DFT results

compound & symmetry & functional & remark & B/G & longitudinal speed of sound [km/s] & transverse wave speed c$_T$ [km/s] & average sound velocity [km/s] & Debye temperature (Θ$_D$) [K] & glass limit of κ$_{lat}$ [W/(m K)] & observed \\
\hline
Ga$_2$V$_2$O$_7$ & C2/c, #15 & r2SCAN+U & - & 2.51 & 6.70 & 3.42 & 3.83 & 499 & 1.4 & - \\
Ti$_5$GaAs$_2$ & I4/mcm, #140 & r²SCAN & metallic, and in good metals electrons carry most of the heat & 1.89 & 6.34 & 3.53 & 3.93 & 468 & 1.2 & - \\
La$_2$RhAu$_3$Ga$_4$ & P$\bar{4}$m2, #115 & r²SCAN & metallic, and in good metals electrons carry most of the heat & 3.69 & 3.75 & 1.68 & 1.89 & 206 & 0.53 & - \\
Mg$_5$Sn$_3$ & Cmmm, #65 & r²SCAN & metallic, and in good metals electrons carry most of the heat & 3.41 & 3.67 & 1.69 & 1.90 & 197 & 0.48 & - \\
CaPd2Zn & R-3m & r²SCAN & metallic, and in good metals electrons carry most of the heat & 2.16 & 3.70 & 1.98 & 2.21 & 244 & 0.59 & - \\
DyNiGa$_2$ & Cmcm, #63 & r²SCAN & metallic, and in good metals electrons carry most of the heat & 1.86 & 4.48 & 2.51 & 2.79 & 323 & 0.80 & - \\
Bi4InS7 & Cm & r2SCAN+rVV10 & metallic, and in good metals electrons carry most of the heat & 3.32 & 3.00 & 1.39 & 1.57 & 160 & 0.38 & - \\
NdNiGa$_2$ & Cmmm, #65 & r²SCAN & metallic, and in good metals electrons carry most of the heat & 1.78 & 4.77 & 2.70 & 3.00 & 336 & 0.80 & - \\
pyrochlore Dy$_2$V$_2$O$_7$ & - & r2SCAN+U & - & 2.16 & 6.97 & 3.73 & 4.17 & 552 & 1.6 & - \\
V6FeSi & Pm-3 & r²SCAN & metallic, and in good metals electrons carry most of the heat & 1.88 & 7.15 & 3.99 & 4.45 & 569 & 1.6 & - \\
Dy2Pd2Cd & P4/mbm & r²SCAN & metallic, and in good metals electrons carry most of the heat & 2.86 & 3.64 & 1.78 & 2.00 & 214 & 0.52 & - \\
SrMgIn$_2$Ga$_2$ & P$\bar{3}$m1, #164 & r²SCAN & metallic, and in good metals electrons carry most of the heat & 3.69 & 3.17 & 1.41 & 1.60 & 164 & 0.40 & - \\
C$_3$H$_3$LiMnO$_6$ & P2$_1$3, #198 & r2SCAN+U+rVV10 & - & 1.44 & 4.11 & 2.47 & 2.73 & 359 & 0.98 & - \\
Nb$_4$C$_2$BiS & P$\bar{6}$m2, #187 & r²SCAN & metallic, and in good metals electrons carry most of the heat & 2.55 & 5.39 & 2.74 & 3.07 & 368 & 0.98 & - \\
Sc5MgIr4 & P4/mmm & r²SCAN & metallic, and in good metals electrons carry most of the heat & 2.17 & 4.24 & 2.27 & 2.53 & 288 & 0.71 & - \\
CaIrPtGa$_2$ & P4/nmm, #129 & r²SCAN & metallic, and in good metals electrons carry most of the heat & 3.69 & 4.10 & 1.83 & 2.07 & 234 & 0.62 & - \\
Ag$_2$ZnIn$_2$S$_5$ & Cm, #8 & r²SCAN & - & 3.40 & 4.26 & 1.96 & 2.21 & 230 & 0.56 & - \\
Sc$_2$MnCuGa$_4$ & Amm2, #38 & r²SCAN & metallic, and in good metals electrons carry most of the heat & 1.67 & 5.27 & 3.04 & 3.37 & 396 & 0.98 & - \\
Cu$_2$HgGeTe$_2$Se$_2$ & Fmm2, #42 & r2SCAN+rVV10 & - & 2.68 & 3.66 & 1.82 & 2.05 & 207 & 0.47 & - \\
SrLa$_2$Te$_3$ & P$\bar{3}$m1, #164 & r2SCAN+rVV10 & metallic, and in good metals electrons carry most of the heat & 2.01 & 3.74 & 2.05 & 2.28 & 208 & 0.41 & - \\
Ra$_2$Ca$_2$Bi$_2$O & I4/mmm, #139 & r2SCAN+rVV10 & - & 1.57 & 3.20 & 1.88 & 2.08 & 194 & 0.38 & - \\
HfCu$_2$ & P6/mmm, #191 & r²SCAN & metallic, and in good metals electrons carry most of the heat & 2.57 & 4.33 & 2.19 & 2.46 & 298 & 0.81 & - \\
CaVO$_3$ & P$\bar{1}$, #2 & r2SCAN+U & - & 2.33 & 7.43 & 3.88 & 4.34 & 566 & 1.6 & CaVO3 (Pnma): Debye temperature 368 K \\
C12H8O4Pb & C2/c & r2SCAN+rVV10 & - & 2.35 & 3.59 & 1.87 & 2.09 & 286 & 0.86 & - \\